DFT results

With r2SCAN+rVV10 with HSE06 band edges, we obtain for a film of manganese(II) oxide (100) on cubic cadmium sulfide (110) a band offset VBM(MnO) − VBM(CdS) of 0.702 eV and a band offset CBM(MnO) − CBM(CdS) of 1.60 eV. Calculations on a film of silver aluminum selenide (101) on silver gallium selenide (101) with r2SCAN+rVV10 with dielectric-dependent hybrid r2SCAN band edges (remark: not checked against measurements) yield a band offset VBM(AgAlSe2) − VBM(AgGaSe2) of -0.44 eV and a band offset CBM(AgAlSe2) − CBM(AgGaSe2) of 0.74 eV. Calculations on a film of RbNdS2(10-14) on strontium titanate (100) with r2SCAN+rVV10 with HSE06 band edges (remark: 4f levels left out) yield a band offset VBM(RbNdS2) − VBM(SrTiO3) of 1.54 eV and a band offset CBM(RbNdS2) − CBM(SrTiO3) of 1.28 eV. With r2SCAN+rVV10 with HSE06 band edges, we obtain for a film of InGaSb2(112) [zincblende (110)] on aluminum antimonide (110) a band offset VBM(InGaSb2) − VBM(AlSb) of 0.600 eV and a band offset CBM(InGaSb2) − CBM(AlSb) of -0.842 eV. Calculations on a film of trigonal lanthanum oxide (01-11) on hafnium oxide (010) (Pbca) with r2SCAN+rVV10 with HSE06 band edges yield a band offset VBM(La2O3) − VBM(HfO2) of 1.05 eV and a band offset CBM(La2O3) − CBM(HfO2) of 0.31 eV. With r2SCAN+rVV10 with HSE06 band edges, we obtain for a film of magnesium silicon nitride (120) on Ga3PO7(11-20) a band offset VBM(MgSiN2) − VBM(Ga3PO7) of 1.50 eV and a band offset CBM(MgSiN2) − CBM(Ga3PO7) of 1.62 eV. With r2SCAN+rVV10 with HSE06 band edges, we obtain for a film of OsAs2(101) on Te2SO7(010) a band offset VBM(OsAs2) − VBM(Te2SO7) of 3.99 eV and a band offset CBM(OsAs2) − CBM(Te2SO7) of 0.416 eV. Calculations on a film of CsHgF3(110) on tin dioxide (100) with r2SCAN+rVV10 with HSE06 band edges yield a band offset VBM(CsHgF3) − VBM(SnO2) of 0.786 eV and a band offset CBM(CsHgF3) − CBM(SnO2) of 0.264 eV. Calculations on a film of silver indium selenide (103) on silver gallium telluride (103), fit 3 with r2SCAN+rVV10 with dielectric-dependent hybrid r2SCAN band edges (remark: not checked against measurements) yield a band offset VBM(AgInSe2) − VBM(AgGaTe2) of -0.54 eV and a band offset CBM(AgInSe2) − CBM(AgGaTe2) of -0.65 eV. With r2SCAN+rVV10 with HSE06 band edges, we obtain for I41/amd HfSiO4(110) on P4/nmm PbClF(001) a band offset VBM(HfSiO4) − VBM(PbClF) of -1.42 eV. Calculations on a film of magnesium silicon arsenide (110) on zinc germanium arsenide (110), fit 2 with DFT-HSE06 (remark: this method missed its lab check) yield a band offset VBM(MgSiAs2) − VBM(ZnGeAs2) of -0.61 eV and a band offset CBM(MgSiAs2) − CBM(ZnGeAs2) of 0.09 eV. Calculations on a film of hexagonal molybdenum disulfide (0001) on lithium iodide (100), fit 2 with r2SCAN+rVV10 with HSE06 band edges yield a band offset VBM(MoS2) − VBM(LiI) of 0.542 eV and a band offset CBM(MoS2) − CBM(LiI) of -2.98 eV. Calculations on C2/c CaGa4O7(100) on P42/mnm ZnF2(101) with r2SCAN+rVV10 with HSE06 band edges yield a band offset VBM(CaGa4O7) − VBM(ZnF2) of 1.78 eV and a band offset CBM(CaGa4O7) − CBM(ZnF2) of 0.11 eV. With r2SCAN+rVV10 with HSE06 band edges, we obtain for a film of zinc tin antimonide (110) on tetragonal barium titanate (210) a band offset VBM(ZnSnSb2) − VBM(BaTiO3) of 3.17 eV and a band offset CBM(ZnSnSb2) − CBM(BaTiO3) of 0.252 eV. With r2SCAN+rVV10 with dielectric-dependent hybrid r2SCAN band edges, we obtain for a film of silver indium telluride (110) on silver iodide (110) (remark: not checked against measurements) a band offset VBM(AgInTe2) − VBM(AgI) of 0.94 eV and a band offset CBM(AgInTe2) − CBM(AgI) of -1.10 eV. With r2SCAN+rVV10 with HSE06 band edges, we obtain for a film of lithium chloride (100) on Ca3BiN(100) a band offset VBM(LiCl) − VBM(Ca3BiN) of -5.13 eV and a band offset CBM(LiCl) − CBM(Ca3BiN) of 2.05 eV. Calculations on a film of magnesium silicon arsenide (001) on SrGa4O7(100) with r2SCAN+rVV10 with HSE06 band edges yield a band offset VBM(MgSiAs2) − VBM(SrGa4O7) of 2.00 eV and a band offset CBM(MgSiAs2) − CBM(SrGa4O7) of -0.617 eV. With r2SCAN+rVV10 with HSE06 band edges, we obtain for a film of thallium bromide (110) on InGaO3(11-20) a band offset VBM(TlBr) − VBM(InGaO3) of 1.29 eV. Experiment gives the interface of C with HfO2 a valence band offset of 2.6 eV (C's edge is the higher, 120 C ALD film on H-terminated diamond) and a conduction band offset of 2.7 eV (in size, 120 C ALD film on H-terminated diamond). Calculations on P42/nmc HfO2(001) on Fd-3m C(100), fit 4 with r2SCAN+rVV10 with HSE06 band edges yield a band offset VBM(HfO2) − VBM(C) of -3.22 eV and a band offset CBM(HfO2) − CBM(C) of -2.22 eV. With r2SCAN+rVV10 with HSE06 band edges, we obtain for I41/amd TaBO4(100) on P63/mmc MoS2(0001) a band offset VBM(TaBO4) − VBM(MoS2) of -3.01 eV and a band offset CBM(TaBO4) − CBM(MoS2) of 0.833 eV. With r2SCAN+rVV10 with HSE06 band edges, we obtain for a film of gallium fluoride (01-12) on tantalum pentoxide (111) a band offset VBM(GaF3) − VBM(Ta2O5) of -3.11 eV and a band offset CBM(GaF3) − CBM(Ta2O5) of -0.03 eV. Calculations on a film of Sr4As2O(001) on sodium fluoride (100) with r2SCAN+rVV10 with HSE06 band edges yield a band offset VBM(Sr4As2O) − VBM(NaF) of 5.67 eV and a band offset CBM(Sr4As2O) − CBM(NaF) of -1.42 eV. Calculations on a film of tetragonal germanium dioxide (100) on tetragonal barium titanate (100) with r2SCAN+rVV10 with HSE06 band edges yield a band offset VBM(GeO2) − VBM(BaTiO3) of -0.819 eV and a band offset CBM(GeO2) − CBM(BaTiO3) of -0.353 eV. With r2SCAN+rVV10 with HSE06 band edges, we obtain for a film of lithium cobalt oxide (10-14) on aluminum antimonide (110) a band offset VBM(LiCoO2) − VBM(AlSb) of -1.90 eV and a band offset CBM(LiCoO2) − CBM(AlSb) of 0.80 eV. Calculations on a film of zinc chromite (111) on CaPdF6(01-12) with r2SCAN+rVV10 with HSE06 band edges yield a band offset VBM(ZnCr2O4) − VBM(CaPdF6) of 1.27 eV and a band offset CBM(ZnCr2O4) − CBM(CaPdF6) of 1.09 eV. With r2SCAN+rVV10 with HSE06 band edges, we obtain for a film of beryllium telluride (110) on gallium arsenide (110) a band offset VBM(BeTe) − VBM(GaAs) of -0.35 eV and a band offset CBM(BeTe) − CBM(GaAs) of 0.72 eV. Calculations on I41/amd TiO2(101) on I-42d SiO2(100), fit 2 with r2SCAN+rVV10 with HSE06 band edges yield a band offset VBM(TiO2) − VBM(SiO2) of 0.548 eV and a band offset CBM(TiO2) − CBM(SiO2) of -3.69 eV. With r2SCAN+rVV10 with HSE06 band edges, we obtain for Pnma SrZrO3(101) on F-43m BN(100) a band offset VBM(SrZrO3) − VBM(BN) of -1.86 eV and a band offset CBM(SrZrO3) − CBM(BN) of -2.35 eV. Calculations on a film of gallium antimonide (110) on CdZnTe2(100) [zincblende (110)], fit 2 with r2SCAN+rVV10 (remark: not checked against measurements) yield a band offset VBM(GaSb) − VBM(CdZnTe2) of 0.65 eV and a band offset CBM(GaSb) − CBM(CdZnTe2) of -0.17 eV. With r2SCAN+rVV10 with HSE06 band edges, we obtain for a film of potassium triselenide (110) on Cu2MgSiSe4(010) a band offset VBM(K2Se3) − VBM(Cu2MgSiSe4) of -0.17 eV and a band offset CBM(K2Se3) − CBM(Cu2MgSiSe4) of -0.80 eV. With r2SCAN+rVV10 with HSE06 band edges, we obtain for a film of Ca2ZnN2(001) on tantalum oxynitride (100) a band offset VBM(Ca2ZnN2) − VBM(TaON) of 2.24 eV and a band offset CBM(Ca2ZnN2) − CBM(TaON) of 0.761 eV. Calculations on a film of calcium hydride bromide (001) on CZTS(001), fit 2 with r2SCAN+rVV10 with HSE06 band edges yield a band offset VBM(CaHBr) − VBM(Cu2ZnSnS4) of -2.26 eV and a band offset CBM(CaHBr) − CBM(Cu2ZnSnS4) of 1.56 eV.